{"formula": "Bi3Te2S", "sg": "P-3m1", "case": "electrons", "xc": "r2SCAN+SOC", "remark": "The undoped crystal's own electrons and holes change the coefficient by 10 μV/K or more up to 10²⁰ per cm³ at 300 K, up to 10²⁰ at 600 K and up to 10²¹ at 900 K, and the second set's often at heavier doping and lower temperature too. Those values, of which some even have their sign reversed, hang on the gap, and on giving electrons and holes the same relaxation time. r2SCAN usually makes a gap too narrow. HSE06 gives these bands a gap of 0.04 eV", "Seebeck coefficient at 300 K and a carrier concentration of 1e+18 cm⁻³ [μV/K]": 80, "Seebeck coefficient at 300 K and a carrier concentration of 1e+20 cm⁻³ [μV/K]": -142}
{"formula": "molybdenum phosphide (Mo8P5)", "sg": "Pm, #6", "xc": "DFT-r2SCAN", "electrical resistivity at 300 K [μΩ·cm]": 96.0}
{"formula": "strontium gold scandium selenide (SrAuScSe3)", "sg": "Pnma, #62", "xc": "DFT-r2SCAN", "computed minimum direct band gap with spin-orbit coupling [eV]": 0.58}
{"formula": "ordered Si0.5Ge0.5O2", "sg": "Cc, #9", "case": "+1.6% biaxial strain parallel to (001), zero out-of-plane strain", "xc": "DFT-r2SCAN", "frequency of the lowest Γ-point optical mode (negative values denote imaginary frequencies) [cm^-1]": 32.38, "orientationally averaged electronic relative permittivity ε_r,∞": 2.310, "mean long-wavelength refractive index": 1.520}
{"formula": "ordered Zn0.5Hg0.5GeO3", "sg": "R3, #146", "xc": "DFT-r2SCAN", "frequency of the lowest Γ-point optical mode (negative values denote imaginary frequencies) [cm^-1]": 102.4}
{"formula": "tin oxide (SnO)", "sg": "Cmce, #64", "case": "electrons as charge carriers", "xc": "r2SCAN+SOC", "Seebeck coefficient at 300 K and a carrier concentration of 1e+18 cm⁻³ [μV/K]": -482, "Seebeck coefficient at 300 K and a carrier concentration of 1e+19 cm⁻³ [μV/K]": -287, "Seebeck coefficient at 300 K and a carrier concentration of 1e+20 cm⁻³ [μV/K]": -116, "Seebeck coefficient at 300 K and a carrier concentration of 1e+21 cm⁻³ [μV/K]": -32}
{"formula": "RaY2NiO5", "sg": "Immm", "xc": "DFT-r2SCAN", "E_form [eV/atom]": -3.01}
{"formula": "vanadium phosphide (V3P)", "sg": "Pm-3n, #223", "case": "As substitutional on P, substituted fraction x = 1/8", "xc": "DFT-r2SCAN", "electronic DOS in a window of about ±0.4 eV centered on the Fermi energy [states/eV per atom]": 0.726}
{"formula": "strontium aluminum oxide (SrAl4O7)", "sg": "C2/c, #15", "case": "N substitutional on O, 8f (0.19, 0.45, 0.1), growth conditions giving the lowest defect formation energy", "xc": "r2SCAN with HSE06 band edges", "formation energy at the VBM for charge state +1 [eV]": 2.44, "formation energy at the VBM for charge state 0 [eV]": 2.21, "formation energy at the VBM for charge state -1 [eV]": 4.42}
{"formula": "Na2ZnSiO4", "sg": "Pc, #7", "case": "at T = 600 K", "xc": "DFT-r2SCAN", "lattice thermal conductivity [W/(m·K)]": 2.7, "isotopically pure lattice thermal conductivity [W/(m·K)]": 2.7, "polycrystalline lattice thermal conductivity (100 nm grain size) [W/(m·K)]": 2.2, "lattice heat diffusivity [mm²/s]": 0.89, "heat capacity at constant volume (C_v) [MJ/(m³ K)]": 3.02, "mode-heat-capacity-weighted average anharmonic linewidth as a percentage of frequency": 6.0}
{"formula": "La2Zr2O7", "sg": "Cmc21", "xc": "DFT-r2SCAN", "average Bader volume per La atom [Å3]": 19.4, "average Bader volume per Zr atom [Å3]": 10.1, "average Bader volume per O atom [Å3]": 14.9}
{"formula": "Sc6Ge2BiSe3", "sg": "C2/m, #12", "xc": "DFT-r2SCAN", "ε_2^inter(0.5 eV)": 1.8, "ε_2^inter(0.75 eV)": 4.7, "ε_2^inter(1 eV)": 9.4, "ε_2^inter(1.25 eV)": 13, "ε_2^inter(1.5 eV)": 14, "ε_2^inter(2 eV)": 14}
{"formula": "cesium protactinium fluoride (Cs2PaF7)", "sg": "C2/c, #15", "case": "p-type carriers", "xc": "HSE06+SOC", "remark": "The holes are so heavy that they may hop rather than move in bands, which the calculation assumes", "highest power factor normalised by the relaxation time at 300 K [×10¹⁰ W/(m K² s)]": 1.8, "highest power factor normalised by the relaxation time at 600 K [×10¹⁰ W/(m K² s)]": 1.3, "highest power factor normalised by the relaxation time at 900 K [×10¹⁰ W/(m K² s)]": 1.3}
{"formula": "Mg14AlBi", "sg": "P-6m2", "case": "(0001) surface", "xc": "DFT-r2SCAN", "surface energy σ [J/m^2]": 0.48}
{"formula": "calcium silver antimonide (CaAgSb)", "sg": "Pnma, #62", "case": "(001)-plane biaxial strain: +1.5%", "xc": "optB88-vdW", "R(589 nm) [%]": 49.12, "589 nm refractive index": 4.689, "k at 589 nm": 2.120, "193 nm refractive index": 1.229, "k at 193 nm": 1.781}
{"formula": "Sr2PtAmO6", "sg": "P21/c", "xc": "DFT-r2SCAN", "electron m* (∥ b) [m_0]": 2.0, "a-axis electron effective mass [m_0]": 2.7, "electron effective mass perpendicular to the ab plane [m_0]": 19}
{"formula": "Hf-Rh-Ga compound Hf2Rh3Ga", "sg": "P-3m1, #164", "xc": "DFT-r2SCAN", "Hf-5d N(E_F) per eV per Hf atom": 0.51, "Rh-4d N(E_F) per eV per Rh atom": 0.89, "Ga-4s N(E_F) per eV per Ga atom": 0.047, "Ga-4p N(E_F) per eV per Ga atom": 0.48}
{"formula": "glassy Hf0.76Ti0.24O2", "xc": "r2SCAN+rVV10", "remark": "a learned potential made the glass; this method failed its lab check; its conductivities tend to be low", "vibrational thermal conductivity at 600 K in the Allen–Feldman model [W/(m·K)]": 1.02}
{"formula": "ZnMnP2O7", "sg": "P-1, #2", "xc": "r2SCAN+U", "antiferromagnetic-to-paramagnetic transition temperature [K]": 3.9, "molecular-field ordering temperature [K]": 7.1, "Curie–Weiss temperature [K]": -9.3, "magnon band width [meV]": 0.79, "highest magnon speed [km/s]": 0.47, "smallest spin wave velocity [km/s]": 0.11}
{"formula": "zirconium tungsten oxide (Zr7W6O30)", "sg": "P3, #143", "xc": "DFT-PBEsol", "bulk modulus K [GPa]": 104}
{"formula": "LaScPt2", "sg": "R-3m", "xc": "DFT-r2SCAN", "distance between the nearest scandium and platinum atoms [Å]": 2.73, "distance between the nearest lanthanum and platinum atoms [Å]": 3.16}
{"formula": "LaRhPdSbAs", "sg": "P4/nmm, #129", "xc": "DFT-r2SCAN", "volume [Å3/atom]": 20.7}
{"formula": "lanthanum magnesium copper phosphide (LaMgCuP2)", "sg": "P3m1, #156", "xc": "DFT-r2SCAN", "square root of the c-axis mean-square displacement (MSD) of La at 298 K [Å]": 0.084, "rms displacement of La perpendicular to c at 298 K [Å]": 0.073, "square root of the c-axis mean-square displacement (MSD) of Mg at 298 K [Å]": 0.084, "rms displacement of Mg perpendicular to c at 298 K [Å]": 0.096, "square root of the c-axis mean-square displacement (MSD) of Cu at 298 K [Å]": 0.129, "rms displacement of Cu perpendicular to c at 298 K [Å]": 0.117}
{"formula": "lithium nickel silicide (LiNi2Si)", "sg": "Fm-3m, #225", "xc": "DFT-r2SCAN", "E_form [eV/atom]": -0.48}